DFT results

[DFT (LDA)] SnGaGe2 (Pmm2): cell volume = 80.26 Å³, number of formula units Z = 1, volume per atom = 20.06 Å³
[DFT-r2SCAN] Rh2Lu2O7 pyrochlore: cell volume = 1004 Å³, number of formula units Z = 8
[DFT (LDA)] Mg4CsPAs2 (#123): cell volume = 196.7 Å³, number of formula units Z = 1, volume per atom = 24.58 Å³
[r2SCAN+rVV10] In2Pt3Sb (#63): cell volume (Z = 4) = 482.2 Å³
[DFT-r2SCAN] Ta2Sr2O7 (#63): cell volume (Z = 4) = 616.4 Å³
[DFT-PBEsol] nine-layer rhombohedral RuBaO3: cell volume (hexagonal axes) = 603.1 Å³, number of formula units Z = 9
[DFT (LDA)] SnGeSe4 (P2/m): cell volume = 138.0 Å³, number of atoms in the cell = 6
[DFT-HSE06] AlLaSrBaO5 (#46): cell volume (Z = 4) = 538.6 Å³
[optB86b-vdW] AlTa3 (#63): cell volume = 276.8 Å³, number of atoms in the cell = 16
[DFT-PBEsol] CuSnBaSe3 (#11): cell volume = 314.0 Å³, number of atoms in the cell = 12
[rev-vdW-DF2] ZrS2 (#166): cell volume (hexagonal axes, Z = 6) = 408.6 Å³, volume per atom = 22.70 Å³
[DFT-r2SCAN] Al2Ga2PAs3 (F-43m): cell volume = 1419 Å³, number of formula units Z = 8
[PET-OMat-S+D3(BJ) (machine-learned potential)] SnC3 (#187): cell volume (4 atoms) = 62.02 Å³, volume per atom = 15.51 Å³
[DFT-r2SCAN] Co3Al3Si4 (Im-3m): cell volume (Z = 4) = 519.2 Å³
[DFT-r2SCAN] BiLiSi2O6 (#15): cell volume = 465.6 Å³, number of atoms in the cell = 40
[r2SCAN+U] Pb3Mn3(TeO6)(PO4)2 (P321): cell volume (Z = 1) = 337.2 Å³, volume per atom = 14.66 Å³